{"formula": "Cl3FRb2V", "sg": "Immm", "xc": "r2SCAN+U+rVV10", "hull distance [meV/atom]": 23, "density [g/cc]": 3.34}
{"formula": "B7BrCu3O13", "sg": "F-43c", "xc": "r2SCAN+U", "hull distance [meV/atom]": 0.0, "density [g/cc]": 4.31}
{"formula": "Al4O9Sb2", "sg": "Pbam", "xc": "r2SCAN", "hull distance [meV/atom]": 0.0, "E_coh [eV per atom]": 5.69, "density [g/cc]": 4.68, "energy of formation including the spin-orbit interaction [eV per atom]": -2.681}
{"formula": "BaRuO3", "sg": "P3m1", "xc": "r2SCAN", "hull distance [meV/atom]": 27, "E_coh [eV per atom]": 5.39, "density [g/cc]": 6.50}
{"formula": "C22H20Br2N4O6S2", "sg": "P-1", "xc": "r2SCAN+rVV10", "hull distance [meV/atom]": 344, "E_coh [eV per atom]": 4.82, "density [g/cc]": 1.86}
{"formula": "bismuth copper aluminum sulfide Bi2CuAlS5", "sg": "Cmc21", "xc": "r2SCAN", "hull distance [meV/atom]": 100, "E_coh [eV per atom]": 3.55, "density [g/cc]": 5.59, "energy of formation including the spin-orbit interaction [eV per atom]": -0.508}
{"formula": "Bi6NpO12", "sg": "R-3", "xc": "r2SCAN", "hull distance [meV/atom]": 0.0, "E_coh [eV per atom]": 4.44, "density [g/cc]": 9.04, "energy of formation including the spin-orbit interaction [eV per atom]": -1.563}
{"formula": "cesium indium plutonium chloride CsInPu2Cl8", "sg": "P2/m", "xc": "r2SCAN+rVV10", "hull distance [meV/atom]": 108, "E_coh [eV per atom]": 3.92, "density [g/cc]": 4.17, "energy of formation including the spin-orbit interaction [eV per atom]": -2.120}
{"formula": "K3NpO8Si2", "sg": "C2/m", "xc": "r2SCAN", "hull distance [meV/atom]": 44, "E_coh [eV per atom]": 5.58, "density [g/cc]": 4.20, "energy of formation including the spin-orbit interaction [eV per atom]": -2.804}
{"formula": "barium platinum oxide Ba2PtO3", "sg": "Immm", "xc": "r2SCAN", "hull distance [meV/atom]": 0.0, "E_coh [eV per atom]": 5.23, "density [g/cc]": 8.12, "energy of formation including the spin-orbit interaction [eV per atom]": -2.184}
{"formula": "K2Ba2USe6", "sg": "C2/m", "xc": "r2SCAN+rVV10", "hull distance [meV/atom]": 88, "E_coh [eV per atom]": 4.27, "density [g/cc]": 4.53, "energy of formation including the spin-orbit interaction [eV per atom]": -1.696}
{"formula": "cesium copper sulfide CsCuS4", "sg": "P-1", "xc": "r2SCAN+rVV10", "hull distance [meV/atom]": 15, "E_coh [eV per atom]": 3.41, "density [g/cc]": 3.47}
{"formula": "C6H4CdN2O4S3", "sg": "P212121", "xc": "r2SCAN+rVV10", "hull distance [meV/atom]": 262, "E_coh [eV per atom]": 4.73, "density [g/cc]": 2.59}
{"formula": "bismuth magnesium iron oxide BiMg2FeO6", "sg": "R3", "xc": "r2SCAN+U", "hull distance [meV/atom]": 21, "density [g/cc]": 6.11, "energy of formation including the spin-orbit interaction [eV per atom]": -1.958}
{"formula": "Cu2CdF8", "sg": "I422", "xc": "r2SCAN", "hull distance [meV/atom]": 85, "E_coh [eV per atom]": 3.25, "density [g/cc]": 4.62}
{"formula": "thallium lanthanum neptunium oxide TlLa2NpO8", "sg": "P2/m", "xc": "r2SCAN", "hull distance [meV/atom]": 61, "E_coh [eV per atom]": 5.84, "density [g/cc]": 7.93, "energy of formation including the spin-orbit interaction [eV per atom]": -2.777}
{"formula": "Br6PdSe2", "sg": "P-1", "xc": "r2SCAN+rVV10", "hull distance [meV/atom]": 4, "E_coh [eV per atom]": 2.32, "density [g/cc]": 4.55}
{"formula": "magnesium oxide MgO", "sg": "P63/mmc", "xc": "r2SCAN", "hull distance [meV/atom]": 44, "E_coh [eV per atom]": 5.20, "density [g/cc]": 3.58, "lab value": "MgO (Fm-3m): cohesive energy 1013 kJ/mol (sum over several changes of state), density 3.58 g/cm³ (Irtran 5)"}
{"formula": "CuHfNS", "sg": "R-3m", "xc": "r2SCAN", "hull distance [meV/atom]": 58, "E_coh [eV per atom]": 5.77, "density [g/cc]": 8.54, "energy of formation including the spin-orbit interaction [eV per atom]": -1.269}
{"formula": "CdK2Po2", "sg": "Ibam", "xc": "r2SCAN+rVV10", "hull distance [meV/atom]": 0.0, "E_coh [eV per atom]": 2.47, "density [g/cc]": 5.08, "energy of formation including the spin-orbit interaction [eV per atom]": -0.791}
{"formula": "lithium neptunium oxide Li8NpO6", "sg": "R-3", "xc": "r2SCAN", "hull distance [meV/atom]": 10, "E_coh [eV per atom]": 4.58, "density [g/cc]": 4.46, "energy of formation including the spin-orbit interaction [eV per atom]": -2.314}
{"formula": "Cl3Eu3O6W", "sg": "P63/m", "xc": "r2SCAN", "hull distance [meV/atom]": 0.0, "E_coh [eV per atom]": 5.50, "density [g/cc]": 7.21, "energy of formation including the spin-orbit interaction [eV per atom]": -2.783}
{"formula": "potassium sodium copper bromide KNaCuBr4", "sg": "P-1", "xc": "r2SCAN+rVV10", "hull distance [meV/atom]": 57, "E_coh [eV per atom]": 2.94, "density [g/cc]": 3.71}
{"formula": "Fe2O3Pr2S2", "sg": "I4/mmm", "xc": "r2SCAN", "remark": "4f levels left out", "hull distance [meV/atom]": 55, "density [g/cc]": 5.83, "net magnetic moment excluding 4f moments [μB per formula unit]": 0.00}
{"formula": "strontium lanthanum vanadium oxide SrLa3VO8", "sg": "Cmcm", "xc": "r2SCAN", "hull distance [meV/atom]": 0.0, "E_coh [eV per atom]": 6.60, "density [g/cc]": 5.38}
{"formula": "Ba6BiSb2Br3", "sg": "C2/m", "xc": "r2SCAN+rVV10", "hull distance [meV/atom]": 36, "E_coh [eV per atom]": 3.92, "density [g/cc]": 5.02, "energy of formation including the spin-orbit interaction [eV per atom]": -1.760}
{"formula": "radium cadmium tungsten oxide Ra2CdWO6", "sg": "Fm-3m", "xc": "r2SCAN", "hull distance [meV/atom]": 0.0, "E_coh [eV per atom]": 5.48, "density [g/cc]": 9.27, "energy of formation including the spin-orbit interaction [eV per atom]": -2.575}
{"formula": "Fr3Fe2Br8", "sg": "Cm", "xc": "r2SCAN+U+rVV10", "hull distance [meV/atom]": 41, "density [g/cc]": 4.71, "energy of formation including the spin-orbit interaction [eV per atom]": -1.345}
{"formula": "Rb2ThTeO6", "sg": "Fm-3m", "xc": "r2SCAN", "hull distance [meV/atom]": 0.0, "E_coh [eV per atom]": 5.02, "density [g/cc]": 6.77, "energy of formation including the spin-orbit interaction [eV per atom]": -2.338}
{"formula": "CuSn(NH3)2(OH)6", "sg": "P-1", "xc": "r2SCAN+U+rVV10", "hull distance [meV/atom]": 12, "density [g/cc]": 3.19, "energy of formation including the spin-orbit interaction [eV per atom]": -0.942}
{"formula": "barium promethium bismuth oxide Ba2PmBiO6", "sg": "C2/m", "xc": "r2SCAN", "remark": "4f levels left out", "hull distance [meV/atom]": 0.0, "density [g/cc]": 7.27, "energy of formation including the spin-orbit interaction [eV per atom]": -2.567}
{"formula": "O4PbS", "sg": "Pnma", "xc": "r2SCAN", "hull distance [meV/atom]": 33, "E_coh [eV per atom]": 4.41, "density [g/cc]": 5.75, "energy of formation including the spin-orbit interaction [eV per atom]": -1.491, "lab value": "cohesive energy 2390.4 kJ/mol (298 K), density 6.3 g/cm³ (anglesite, approximate value), formation enthalpy -219.9 kcal/mol (BaSO4 type, 298 K)"}